DFT results

r²SCAN gives Mo3Al4Ge2 in C2 an energy above the ground-state hull of 45 meV atom⁻¹, a cohesive energy of 4.59 eV/atom, a DOS(E<sub>F</sub>) of 0.33 per eV per atom, a γ<sub>band</sub> of 7.02 mJ/(mol K²) and a density of 6.65 g/cm³.

r²SCAN predicts that tetragonal ZnIr<sub>2</sub>Fe in P4/mmm, tetragonal has an energy above the ground-state hull of 10 meV atom⁻¹, a cohesive energy of 5.33 eV/atom, a DOS(E<sub>F</sub>) of 0.25 per eV per atom, a γ<sub>band</sub> of 2.36 mJ/(mol K²), a density of 15.53 g/cm³ and a ΔE<sub>f</sub> with SOC of -0.214 eV/atom.

r²SCAN predicts that hexagonal InMn<sub>4</sub>GeC<sub>2</sub> in P-6m2, hexagonal has an energy above the ground-state hull of 64 meV atom⁻¹, a cohesive energy of 4.36 eV/atom, a DOS(E<sub>F</sub>) of 0.29 per eV per atom, a γ<sub>band</sub> of 5.36 mJ/(mol K²) and a density of 7.38 g/cm³.

r²SCAN predicts that RbCu4Se3 in P4/mmm has an energy above the ground-state hull of 12 meV atom⁻¹, a cohesive energy of 3.44 eV/atom, a DOS(E<sub>F</sub>) of 0.39 per eV per atom, a γ<sub>band</sub> of 7.36 mJ/(mol K²) and a density of 5.94 g/cm³.

r²SCAN gives tetragonal Rh<sub>6</sub>RuCo in P4/mmm, tetragonal an energy above the ground-state hull of 27 meV atom⁻¹, a cohesive energy of 5.44 eV/atom, a DOS(E<sub>F</sub>) of 0.95 per eV per atom, a γ<sub>band</sub> of 18.00 mJ/(mol K²) and a density of 12.01 g/cm³.

r²SCAN gives rhombohedral Zn<sub>6</sub>P<sub>5</sub> in R-3c, rhombohedral an energy above the ground-state hull of 98 meV atom⁻¹, a cohesive energy of 2.53 eV/atom, a DOS(E<sub>F</sub>) of 0.40 per eV per atom, a γ<sub>band</sub> of 10.4 mJ/(mol K²) and a density of 4.82 g/cm³.

r²SCAN gives orthorhombic AuCu<sub>6</sub>Pd<sub>5</sub> in Immm, orthorhombic an energy above the ground-state hull of 0.0 meV atom⁻¹, a cohesive energy of 4.08 eV/atom, a DOS(E<sub>F</sub>) of 0.26 per eV per atom, a γ<sub>band</sub> of 7.2 mJ/(mol K²), a density of 11.46 g/cm³ and a ΔE<sub>f</sub> with SOC of -0.141 eV/atom.

r²SCAN predicts that tetragonal PtPd<sub>3</sub>Ba<sub>2</sub>As<sub>4</sub> in P-4m2, tetragonal has an energy above the ground-state hull of 48 meV atom⁻¹, a cohesive energy of 4.18 eV/atom, a DOS(E<sub>F</sub>) of 0.56 per eV per atom, a γ<sub>band</sub> of 13.1 mJ/(mol K²), a density of 8.54 g/cm³ and a ΔE<sub>f</sub> with SOC of -0.821 eV/atom.

r²SCAN predicts that orthorhombic Rh<sub>2</sub>Sc<sub>3</sub>Si<sub>2</sub> in Pbcm, orthorhombic has an energy above the ground-state hull of 57 meV atom⁻¹, a cohesive energy of 5.63 eV/atom, a DOS(E<sub>F</sub>) of 0.61 per eV per atom, a γ<sub>band</sub> of 10.01 mJ/(mol K²) and a density of 5.36 g/cm³.

r²SCAN gives CoIr3 in C2/m an energy above the ground-state hull of 4 meV atom⁻¹, a cohesive energy of 6.52 eV/atom, a DOS(E<sub>F</sub>) of 0.80 per eV per atom, a γ<sub>band</sub> of 7.56 mJ/(mol K²), a density of 19.51 g/cm³ and a ΔE<sub>f</sub> with SOC of -0.003 eV/atom.

r²SCAN+rVV10 predicts that orthorhombic Ag<sub>2</sub>Sr<sub>3</sub>Sb<sub>3</sub> in Cmcm, orthorhombic has an energy above the ground-state hull of 95 meV atom⁻¹, a cohesive energy of 3.42 eV/atom, a DOS(E<sub>F</sub>) of 0.28 per eV per atom, a γ<sub>band</sub> of 5.20 mJ/(mol K²), a density of 6.04 g/cm³ and a ΔE<sub>f</sub> with SOC of -0.849 eV/atom.

r²SCAN predicts that rhombohedral Cu<sub>3</sub>Pd<sub>4</sub> in R-3m, rhombohedral has an energy above the ground-state hull of 94 meV atom⁻¹, a cohesive energy of 4.02 eV/atom, a DOS(E<sub>F</sub>) of 0.74 per eV per atom, a γ<sub>band</sub> of 12.18 mJ/(mol K²) and a density of 10.67 g/cm³.

r²SCAN gives rhombohedral Mn<sub>2</sub>Pu in R-3m, rhombohedral an energy above the ground-state hull of 0.0 meV atom⁻¹, a cohesive energy of 3.35 eV/atom, a DOS(E<sub>F</sub>) of 0.59 per eV per atom, a γ<sub>band</sub> of 4.14 mJ/(mol K²), a density of 10.85 g/cm³ and a ΔE<sub>f</sub> with SOC of -0.128 eV/atom. Experiment gives Mn2Pu (Cu2Mg type, Fd-3m) a density of 11.95 g/cm³ (X-ray).

r²SCAN predicts that V3CoRu2 in Cmmm has an energy above the ground-state hull of 30 meV atom⁻¹, a cohesive energy of 5.49 eV/atom, a DOS(E<sub>F</sub>) of 0.72 per eV per atom, a γ<sub>band</sub> of 10.20 mJ/(mol K²) and a density of 8.82 g/cm³.

r²SCAN predicts that cubic AuTi<sub>3</sub>N in Pm-3m, cubic has an energy above the ground-state hull of 0.0 meV atom⁻¹, a cohesive energy of 5.59 eV/atom, a DOS(E<sub>F</sub>) of 0.84 per eV per atom, a γ<sub>band</sub> of 9.95 mJ/(mol K²), a density of 8.44 g/cm³ and a ΔE<sub>f</sub> with SOC of -1.159 eV/atom.

r²SCAN predicts that monoclinic Au<sub>4</sub>Cu<sub>2</sub>Pd<sub>5</sub> in C2/m, monoclinic has an energy above the ground-state hull of 33 meV atom⁻¹, a cohesive energy of 3.91 eV/atom, a DOS(E<sub>F</sub>) of 0.48 per eV per atom, a γ<sub>band</sub> of 12.3 mJ/(mol K²), a density of 14.27 g/cm³ and a ΔE<sub>f</sub> with SOC of -0.099 eV/atom.

r²SCAN predicts that orthorhombic FePuGeH<sub>2</sub> in Cmcm, orthorhombic has an energy above the ground-state hull of 44 meV atom⁻¹, a cohesive energy of 3.72 eV/atom, a DOS(E<sub>F</sub>) of 0.48 per eV per atom, a γ<sub>band</sub> of 5.60 mJ/(mol K²), a density of 10.31 g/cm³ and a ΔE<sub>f</sub> with SOC of -0.423 eV/atom.

r²SCAN gives monoclinic NbTaGe<sub>4</sub> in C2/m, monoclinic an energy above the ground-state hull of 81 meV atom⁻¹, a cohesive energy of 5.18 eV/atom, a DOS(E<sub>F</sub>) of 0.27 per eV per atom, a γ<sub>band</sub> of 3.90 mJ/(mol K²), a density of 9.66 g/cm³ and a ΔE<sub>f</sub> with SOC of -0.195 eV/atom.

r²SCAN predicts that tetragonal Sn<sub>2</sub>AuCa<sub>3</sub> in P4/mmm, tetragonal has an energy above the ground-state hull of 47 meV atom⁻¹, a cohesive energy of 3.44 eV/atom, a DOS(E<sub>F</sub>) of 0.44 per eV per atom, a γ<sub>band</sub> of 6.30 mJ/(mol K²), a density of 5.80 g/cm³ and a ΔE<sub>f</sub> with SOC of -0.742 eV/atom.

r²SCAN predicts that Y5ZnSi2 in I4/mcm has an energy above the ground-state hull of 44 meV atom⁻¹, a cohesive energy of 4.51 eV/atom, a DOS(E<sub>F</sub>) of 0.70 per eV per atom, a γ<sub>band</sub> of 13.28 mJ/(mol K²) and a density of 4.69 g/cm³.

r²SCAN predicts that orthorhombic Al<sub>4</sub>Mo<sub>3</sub>Hf<sub>2</sub> in Fmmm, orthorhombic has an energy above the ground-state hull of 109 meV atom⁻¹, a cohesive energy of 5.18 eV/atom, a DOS(E<sub>F</sub>) of 0.55 per eV per atom, a γ<sub>band</sub> of 11.70 mJ/(mol K²), a density of 8.01 g/cm³ and a ΔE<sub>f</sub> with SOC of -0.289 eV/atom.

r²SCAN gives tetragonal PtRhCr<sub>2</sub> in I-4m2, tetragonal an energy above the ground-state hull of 112 meV atom⁻¹, a cohesive energy of 4.73 eV/atom, a DOS(E<sub>F</sub>) of 1.03 per eV per atom, a γ<sub>band</sub> of 9.72 mJ/(mol K²), a density of 11.88 g/cm³ and a ΔE<sub>f</sub> with SOC of -0.201 eV/atom.

r²SCAN predicts that tetragonal In<sub>4</sub>ZnMg<sub>5</sub> in P4/mmm, tetragonal has an energy above the ground-state hull of 24 meV atom⁻¹, a cohesive energy of 2.08 eV/atom, a DOS(E<sub>F</sub>) of 0.34 per eV per atom, a γ<sub>band</sub> of 7.9 mJ/(mol K²) and a density of 4.96 g/cm³.

r²SCAN gives hexagonal SnAl<sub>5</sub>Ca<sub>4</sub>Sr in P-6m2, hexagonal an energy above the ground-state hull of 59 meV atom⁻¹, a cohesive energy of 3.26 eV/atom, a DOS(E<sub>F</sub>) of 0.37 per eV per atom, a γ<sub>band</sub> of 9.6 mJ/(mol K²), a density of 2.89 g/cm³ and a ΔE<sub>f</sub> with SOC of -0.413 eV/atom.

r²SCAN predicts that tetragonal Os<sub>2</sub>CeLaP<sub>2</sub>O<sub>2</sub> in P4mm, tetragonal has an energy above the ground-state hull of 0.0 meV atom⁻¹, a cohesive energy of 6.66 eV/atom, a DOS(E<sub>F</sub>) of 0.54 per eV per atom, a γ<sub>band</sub> of 10.16 mJ/(mol K²), a density of 9.23 g/cm³ and a ΔE<sub>f</sub> with SOC of -2.066 eV/atom.

r²SCAN predicts that SrCu4Au3O12 in Im-3 has an energy above the ground-state hull of 61 meV atom⁻¹, a cohesive energy of 3.79 eV/atom, a DOS(E<sub>F</sub>) of 0.45 per eV per atom, a γ<sub>band</sub> of 21.0 mJ/(mol K²), a density of 8.87 g/cm³ and a ΔE<sub>f</sub> with SOC of -0.727 eV/atom.

r²SCAN gives TaCr in P63/mmc an energy above the ground-state hull of 104 meV atom⁻¹, a cohesive energy of 5.62 eV/atom, a DOS(E<sub>F</sub>) of 0.61 per eV per atom, a γ<sub>band</sub> of 2.86 mJ/(mol K²), a density of 12.89 g/cm³ and a ΔE<sub>f</sub> with SOC of 0.091 eV/atom.

r²SCAN gives Mg2Rh2IrZn5 in P4/mbm an energy above the ground-state hull of 84 meV atom⁻¹, a cohesive energy of 3.21 eV/atom, a DOS(E<sub>F</sub>) of 0.48 per eV per atom, a γ<sub>band</sub> of 11.2 mJ/(mol K²), a density of 8.50 g/cm³ and a ΔE<sub>f</sub> with SOC of -0.331 eV/atom.

r²SCAN gives tetragonal GaCo<sub>4</sub>Fe<sub>3</sub> in P4/mmm, tetragonal an energy above the ground-state hull of 0.0 meV atom⁻¹, a cohesive energy of 4.71 eV/atom, a DOS(E<sub>F</sub>) of 0.17 per eV per atom, a γ<sub>band</sub> of 3.20 mJ/(mol K²) and a density of 8.56 g/cm³.

r²SCAN gives tetragonal Zn<sub>4</sub>Ir<sub>3</sub>Ni in I4/mmm, tetragonal an energy above the ground-state hull of 38 meV atom⁻¹, a cohesive energy of 4.20 eV/atom, a DOS(E<sub>F</sub>) of 0.47 per eV per atom, a γ<sub>band</sub> of 8.88 mJ/(mol K²), a density of 14.18 g/cm³ and a ΔE<sub>f</sub> with SOC of -0.197 eV/atom.

r²SCAN gives orthorhombic AlCu<sub>6</sub>Ge in Pmm2, orthorhombic an energy above the ground-state hull of 16 meV atom⁻¹, a cohesive energy of 3.94 eV/atom, a DOS(E<sub>F</sub>) of 0.28 per eV per atom, a γ<sub>band</sub> of 5.28 mJ/(mol K²) and a density of 8.18 g/cm³.

r²SCAN predicts that tetragonal SnPd<sub>6</sub>Fe in P4/mmm, tetragonal has an energy above the ground-state hull of 20 meV atom⁻¹, a cohesive energy of 4.38 eV/atom, a DOS(E<sub>F</sub>) of 0.55 per eV per atom, a γ<sub>band</sub> of 10.48 mJ/(mol K²), a density of 11.09 g/cm³ and a ΔE<sub>f</sub> with SOC of -0.306 eV/atom.